Calculated properties

At the DFT (r2SCAN) level, CaAg3O4 in Pm-3n shows a density of states at the Fermi energy of 0.35 per eV per atom.
At the DFT (r2SCAN) level, MgAg5Au6 in Cmmm shows a V_zz(Mg) of -0.36 ×10²¹ V/m², an EFG asymmetry (Mg) of 0.82, a magnitude of the Mg quadrupole coupling constant of 1.74 MHz and a highest ν_NQR(Mg) of 0.473 MHz.
According to r2SCAN+rVV10, BP(111)B (F-43m)/Ca2SnO4(010) (Pbam) has an ideal work of separation (W_sep) of 2.86 J/m², a closest atomic contact across the interface of 1.37 Å and an interface dipole of 1.29 eV.
According to r2SCAN+U and PBEsol+U, Sr3TiVO7 in I4mm has a maximum polar LO phonon wavenumber of 729 1/cm.
According to r2SCAN+rVV10, La6As2Te3Se in C2/m has a V_zz(As) of 0.76 ×10²¹ V/m², an EFG asymmetry (As) of 0.33, a magnitude of the As quadrupole coupling constant of 5.75 MHz, a highest ν_NQR(As) of 2.93 MHz, a V_zz(Se) of -0.36 ×10²¹ V/m² and an EFG asymmetry (Se) of 0.31.
According to r2SCAN with HSE06 band edges, a calcium-site vacancy in Ca4LaO(BO3)3 (LaCOB) in Cm (Wyckoff 4b, (x, y, z) = (0.13, 0.32, 0.34)) (remark: further charges may be stable) has a N_unpaired (q = -1) of 1 and a N_unpaired (q = -2) of 0.00.
When ZnP2O6 (amorphous) is measured, the density is 2.88 g/cm³ (melt-quenched glass). According to DFT (r2SCAN), α-zinc metaphosphate in C2/c has a shear modulus μ of 45.4 GPa, a Young modulus of 116 GPa, a lateral contraction ratio ν of 0.28, a density of 3.63 g/cm³, a bulk modulus of 84.0 GPa and a universal anisotropy of 0.81.
According to DFT (r2SCAN), SrRuIrSn2 in P4/nmm has a width of the energy range where the principal components of Re ε differ in sign of 0.00 eV and a ⟨ε_2^inter⟩ (800–2500 nm) of 31.
At the DFT (r2SCAN) level, Ag3Co(CN)6 in P-31m shows a maximum polar LO phonon wavenumber of 2237 1/cm.
According to DFT (r2SCAN), Ba2LaAg3O6 in P4/mmm has a T_lum (film thickness 10 nm) of 90 %, a width of the energy range where the principal components of Re ε differ in sign of 1.01 eV and a ⟨ε_2^inter⟩ (800–2500 nm) of 0.56.
According to DFT (r2SCAN), Ag2MnInS4 in I-4 has a compression modulus of 61 GPa.
At the PET-OMat-S (machine-learned potential) level, Mg4Mn4SnSi2Ge in I4mm shows a volume per atom of 16.7 Å³ per atom.
According to r2SCAN with HSE06 band edges, potassium on the barium site in Ba3Al(BO3)3 in R-3 (remark: further charges may be stable) has a zero-phonon line for electron capture in charge state 0 of 4.99 eV, a reorganisation energy λ for electron capture by a centre of charge 0 of 1.16 eV, a mean energy of the phonons coupled to electron capture by a center of charge 0 of 85 meV, a lower bound on the electron–phonon coupling strength (Huang–Rhys S) for electron capture at defect charge 0 of 13.7, a classical ΔE_b for nonradiative electron capture at charge 0 of 3.15 eV and a free-to-bound emission peak (radiative electron capture, initial q = 0) of 3.83 eV.
At the DFT (r2SCAN) level, Ca2Pd3PtAl4 in P-4m2 shows a ħω_p (intraband, unscreened) of 4.98 eV, a lowest principal unscreened plasma frequency of 4.06 eV, a first (lowest) plasmon energy of 11.45 eV, a −ε_1/ε_2 at 633 nm of 1.5, an opaque-surface solar absorptance α_sol of 25 % and a T_lum (film thickness 10 nm) of 40 %.
According to DFT (r2SCAN), CaYMg2 in P4/mmm has a density of states at the Fermi energy of 0.69 per eV per atom.
According to HISS, LaY3Po4 in Pm-3m (remark: doubtful: the k-mesh, or the interpolation on it, may be too coarse) has a mean density of states in a window of roughly ±0.4 eV centred on E_F of 0.673 states/eV per atom.
According to DFT (r2SCAN), Y8GaSn2 in C2/m has a Drude plasma frequency of 1.57 eV, a root-mean-square Fermi velocity of 1.76 ×10⁵ m/s, a λ × ρ_0 of 38.4 ×10⁻¹⁶ Ω m², a lowest Drude plasma frequency of 1.41 eV, a largest principal plasma frequency of 1.69 eV and a ρλ along the most favorable axis of 34.7 ×10⁻¹⁶ Ω m².
Measurements on ZrSi2 (phase not stated) find a band gap of 0 eV (metallic, no gap). According to hybrid DFT (HSE06), ZrSi2 in P6422 has a calculated band gap of 0.00 eV.
At the DFT (r2SCAN) level, Sr2CaAl2P4 in C2/m shows a Sr RMS displacement per axis at 298 K of 0.104 Å, a Ca RMS displacement per axis at 298 K of 0.093 Å, an Al RMS displacement per axis at 298 K of 0.089 Å and a P RMS displacement per axis at 298 K of 0.089 Å.
According to r2SCAN+rVV10, InGeSiP in Cc has a volume per atom of 22.9 Å³ per atom.
At the RS-DDH level, Sc2VAsO8 in Amm2 shows a calculated minimum direct energy gap of 5.696 eV and a median energy of optical excitations of 10.24 eV.
According to r2SCAN+U, K2Fe(CO3)2 in C2/m has an occupation n_3p per K atom of 6.0, an occupied K 3p band centre relative to the VBM of -12.93 eV, an occupation n_3d per Fe atom of 6.2, an occupied Fe 3d band centre relative to the VBM of -3.36 eV, an occupation n_2p per C atom of 1.4 and an occupied C 2p band centre relative to the VBM of -7.31 eV.
According to DFT (r2SCAN), CaZn4Ge2 in P2/m has a ⟨ε_2^inter⟩ (800–2500 nm) of 22.
According to hybrid DFT (HSE06), Zr4Ti4SiGe3 in I4mm has a mean density of states in a window of roughly ±0.4 eV centred on E_F of 0.608 states/eV per atom.
According to DFT (r2SCAN), Y6CdSi2S14 in P3 has an energy separation ΔE to the next valence band of 0.02 eV.
At the DFT (r2SCAN) level, Al2SiSe in I-42d (constrained to the Al2SiTe lattice) shows an average nearest-neighbor distance of 2.539 Å and an average distance from the Se site to its 4 nearest neighbors of 2.665 Å.
According to hybrid DFT (HSE06), BaTeBr6 in C2/m has a calculated band gap of 1.71 eV.
According to DFT (r2SCAN), Li4EuN2 in I41/amd has a mean net atomic charge of Li from Bader analysis of 0.84 e, a mean net atomic charge of Eu from Bader analysis of 1.29 e and a mean net atomic charge of N from Bader analysis of -2.33 e.
According to DFT (LDA), UIrSi2 in Immm has a formation energy per atom of -0.57 eV atom⁻¹.
According to DFT-PBEsol, ScAlSi2 in P-3m1 has a softest optical mode frequency at q = 0 (negative if unstable) of 113.4 1/cm.
At the DFT (r2SCAN) level, MgCrTiS4 in Imma shows a density of 3.08 g/cm³.
At the DFT (r2SCAN) level, Pd5CuZn6 in Cmmm shows a mean net atomic charge of Pd from Bader analysis of -0.50 e, a mean net atomic charge of Cu from Bader analysis of -0.01 e and a mean net atomic charge of Zn from Bader analysis of 0.42 e.